First-principles data

DFT-r2SCAN gives intermetallic V$_6$Cr$_5$Co [No. 71] an energy of formation of -0.02 eV/atom.

DFT-r2SCAN predicts that cesium cobalt sulfide (CsCo$_2$S$_2$) [No. 139] has an interband ε2 (3 eV) of 1.9 and an interband ε2 (5 eV) of 5.6.

DFT-r2SCAN gives yttrium titanium nickel germanide (Y$_2$TiNi$_3$Ge$_4$) [No. 115] a width of hyperbolic range of 0.00 eV and a mean interband ε2 from 800 to 2500 nm of 30.

r²SCAN+U shifted to the HSE06 gap gives silver magnesium iron fluoride (Ag$_2$MgFeF$_7$) [No. 74] a refractive index at long wavelengths of 1.60, an electronic permittivity of 2.56, a refractive index at 589 nm of 1.63, a birefringence at long wavelengths of 0.020, a birefringence at 589 nm of 0.032 and a Abbe number of 25.

DFT-PBEsol gives BiGaInCoLa [No. 47] (periodic 1/1 multilayer) a bulk modulus of 74 GPa.

DFT-PBEsol predicts that PbLi$_2$PH [No. 63] has a calculated band gap of 0.00 eV.

DFT-r2SCAN gives Fe3Al2Si [P-3m1] a net moment of 0.00 μB/atom.

DFT-r2SCAN predicts that GeSi$_2$C$_2$Sn [No. 119] has a density of states within about 0.2 eV of the Fermi level of 0.079 states/eV per atom.

r²SCAN+rVV10 gives C$_{14}$H$_{13}$BrHgI$_2$N$_4$ [No. 2] an energy above hull of 257 meV/atom, a cohesive energy of 4.68 eV/atom, a density of 2.86 g/cm³ and a formation energy with spin-orbit coupling of -0.033 eV/atom.

DFT-PBEsol predicts that intermetallic Y$_2$VIr$_3$ [No. 166] has a lowest optical phonon at the zone centre (negative if imaginary) of 82.15 cm⁻¹.

DFT-r2SCAN gives Cr3Si-type V$_3$Ge a density of 7.05 g/cm³.

r²SCAN with the gap of HSE06, with independent particles predicts that lead copper selenide (Pb$_4$Cu$_2$Se$_5$) [No. 164] has a film's extinction coefficient k at 365 nm of 2.88 and a film's refractive index n at 365 nm of 3.81.

DFT-r2SCAN gives nickel gallium oxide (Ni$_2$GaO$_4$) [No. 227] a highest zone-centre line's slope with pressure of 5.08 cm⁻¹ per GPa, a highest zone-centre line's Grüneisen parameter of 1.58, a highest Raman-active line's slope with pressure of 5.08 cm⁻¹ per GPa, a least Grüneisen parameter of a zone-centre line above 50 cm⁻¹ of -0.72, a bulk modulus under hydrostatic pressure of 214 GPa and a highest vibration at Γ, without the longitudinal shift of 689 cm⁻¹.

AM05 predicts that the neutral V$_{Al}$ defect (site 2 of 2) in indium aluminum nitride (InAl$_3$N$_4$) [No. 38] (32 atoms/cell) has a net spin moment of the cell of 3.001 μB and a largest spin moment on one atom of 0.491 μB.

r²SCAN+U gives KCrO2 [R-3m] (at 300 K) a median speed (heat carriers along the worst direction) of 3.0 km/s and a median lifetime (heat carriers along the worst direction) of 12 ps.

DFT-r2SCAN predicts that lead magnesium fluoride (PbMgF$_6$) [No. 148] (remark: without LO-TO splitting) has a top optical phonon of 565 cm-1.

DFT-r2SCAN gives W$_2$Zn$_2$SrBa$_3$O$_{12}$ [No. 160] a highest phonon frequency of 828 cm-1, a mean phonon frequency of 298 cm-1, a Debye temperature of the mean phonon frequency of 572 K, a widest phonon gap of 95 cm-1, a zero point energy of 55.5 meV/atom and an isochoric specific heat at 298 K of 0.342 J/(g K).

r²SCAN with HSE06 band edges gives the V$_{N}$ defect in GaZn$_2$PN$_4$ [No. 82] (remark: further charges may be stable) a transition level above valence band (+3/+1) of 0.55 eV, a transition level below conduction band (+3/+1) of 3.33 eV, a transition level above valence band (+1/0) of 2.46 eV, a transition level below conduction band (+1/0) of 1.42 eV, a transition level above valence band (0/-1) of 3.09 eV and a transition level below conduction band (0/-1) of 0.79 eV.

r²SCAN+rVV10 predicts that C$_8$H$_3$Cl$_2$CuNO$_4$ [No. 14] has a net moment of 0.00 μB/atom.

r²SCAN with spin–orbit coupling gives free holes in lutetium bismuth oxide (LuBi$_3$O$_6$) [No. 148] a Seebeck coefficient at 900 K (doping 1e+18 per cm³) of 778 μV/K, a Seebeck coefficient at 900 K (doping 1e+19 per cm³) of 580 μV/K, a Seebeck coefficient at 900 K (doping 1e+20 per cm³) of 382 μV/K and a Seebeck coefficient at 900 K (doping 1e+21 per cm³) of 186 μV/K.

r²SCAN+rVV10 gives NbOF3 [P-421m] an energy above hull of 61 meV/atom, a cohesive energy of 5.68 eV/atom and a density of 4.16 g/cm³.

EV93 predicts that potassium tin cadmium telluride (K$_2$SnCd$_2$Te$_4$) [No. 12] has a calculated band gap of 1.15 eV.

r²SCAN and r²SCAN+rVV10 predicts that Se$_2$F [No. 1] (remark: signs depend on the cell's orientation) has an electrons' part of the Pockels coefficient (r13) of -3.62 pm/V, an electrons' part of the Pockels coefficient (r11) of 2.64 pm/V, an electrons' part of the Pockels coefficient (r53) of 0.58 pm/V, an electrons' part of the Pockels coefficient (r31) of 0.08 pm/V, an electrons' part of the Pockels coefficient (r51) of -1.66 pm/V and an electrons' part of the Pockels coefficient (r12) of -2.08 pm/V.

DFT-r2SCAN predicts that silver zirconium telluride (Ag$_3$ZrTe$_4$) [No. 215] has a bulk modulus of 16 GPa.